Calculated properties

crystal; space group; method; Voigt–Reuss–Hill shear modulus [GPa]; Young's modulus (Voigt–Reuss–Hill average) [GPa]; elastic constant C11 [GPa]; elastic constant C12 [GPa]; elastic constant C44 [GPa]; Poisson's ratio ν_H in the Hill approximation; experiment
ZnSc2O4 (zinc scandium oxide); Fd-3m; SevenNet-0 (machine-learned potential); 61.94; 162.5; 208.6; 111.7; 72.96; 0.312; -
calcium boride; Pm-3m; DFT-PBE; 85.02; 214.4; 429.8; 9.59; 41.49; 0.261; Young's modulus 451.11 GPa (293 K)